DFT results

| crystal | space group | functional | result |
|---|---|---|---|
| spinel MnFe2O4 | Fd-3m | r2SCAN+U | position of the highest-frequency peak in the oxygen NQR spectrum 0.154 MHz |
| YAg₃Pd₄O₁₂ (yttrium silver palladium oxide) | Im-3, no. 204 | r2SCAN meta-GGA | position of the highest-frequency peak in the oxygen NQR spectrum 2.47 MHz |
| Cs₂SrCaI₆ (cesium strontium calcium iodide) | Fm-3m, no. 225 | r2SCAN+rVV10 | position of the highest-frequency peak in the iodine NQR spectrum 49.4 MHz |
| Ba₂MgSbO₆ | Fm-3m, no. 225 | r2SCAN meta-GGA | position of the highest-frequency peak in the oxygen NQR spectrum 1.10 MHz |
| Ra₂ScTaO₆ (radium scandium tantalum oxide) | Fm-3m, no. 225 | r2SCAN meta-GGA | position of the highest-frequency peak in the oxygen NQR spectrum 0.258 MHz |